Simulation summary

Calculations on C10H17AuCuN6O (#2) with r2SCAN+rVV10 yield an energy above the convex hull of 291 meV/atom, a cohesive energy of 4.36 eV per atom, a mass density of 2.26 g/cm³ and a formation energy with SOC of -0.017 eV per atom.
Calculations on BaNd2PtO5 (#127) with r²SCAN (remark: 4f levels left out) yield an energy above the convex hull of 0.0 meV/atom, a mass density of 8.53 g/cm³ and a formation energy with SOC of -2.857 eV per atom.
Calculations on Ac(OH)S (P3m1) with r²SCAN yield an energy above the convex hull of 0.0 meV/atom, a cohesive energy of 5.20 eV per atom, a mass density of 6.52 g/cm³ and a formation energy with SOC of -2.281 eV per atom.
With r2SCAN+rVV10, we obtain for LaPS4 (#11) an energy above the convex hull of 48 meV/atom, a cohesive energy of 4.63 eV per atom and a mass density of 3.29 g/cm³.
With r²SCAN, we obtain for CeRhSi (#62) an energy above the convex hull of 2 meV/atom, a cohesive energy of 5.70 eV per atom and a mass density of 8.13 g/cm³.
Calculations on sarrabusite (Pb5Cu(SeO3)4Cl4) with r²SCAN yield an energy above the convex hull of 0.0 meV/atom, a cohesive energy of 3.73 eV per atom, a mass density of 6.17 g/cm³ and a formation energy with SOC of -1.071 eV per atom. As measured, Pb5Cu(SeO3)4Cl4 (C2/c) has a density of 6.011 g/cm³ (sarrabusite, monoclinic, calculated from X-ray cell).
With r2SCAN+rVV10, we obtain for C19H14Au2Cl2NP (#2) an energy above the convex hull of 233 meV/atom, a cohesive energy of 5.07 eV per atom, a mass density of 2.69 g/cm³ and a formation energy with SOC of -0.002 eV per atom.
Calculations on Cu2FeO4 (Pm) with r2SCAN+U yield an energy above the convex hull of 110 meV/atom and a mass density of 5.72 g/cm³.
Calculations on TlSm2F7 (Cmmm) with r²SCAN (remark: 4f levels left out) yield an energy above the convex hull of 78 meV/atom, a mass density of 5.73 g/cm³ and a formation energy with SOC of -3.869 eV per atom.
With r2SCAN+rVV10, we obtain for C7H3N2O6Rb (C2/c) an energy above the convex hull of 508 meV/atom, a cohesive energy of 5.08 eV per atom and a mass density of 2.17 g/cm³.
Calculations on Cs2TlUBr6 (#59) with r2SCAN+U yield an energy above the convex hull of 34 meV/atom and a mass density of 4.32 g/cm³.
With r2SCAN+U+rVV10, we obtain for TlBaMnCl5 (#15) an energy above the convex hull of 138 meV/atom, a mass density of 3.55 g/cm³ and a formation energy with SOC of -1.871 eV per atom.
With r²SCAN, we obtain for Na3BiHg2O6 (#12) an energy above the convex hull of 33 meV/atom, a cohesive energy of 3.08 eV per atom, a mass density of 7.88 g/cm³ and a formation energy with SOC of -1.077 eV per atom.
Calculations on NiB2S4O16 (#15) with r2SCAN+U yield an energy above the convex hull of 0.0 meV/atom and a mass density of 2.86 g/cm³.
Calculations on KYP4O12 (#15) with r²SCAN yield an energy above the convex hull of 0.0 meV/atom, a cohesive energy of 5.58 eV per atom and a mass density of 3.14 g/cm³.
With r2SCAN+rVV10, we obtain for C14H18N4O12Zn (P-1) an energy above the convex hull of 227 meV/atom, a cohesive energy of 4.75 eV per atom and a mass density of 1.90 g/cm³.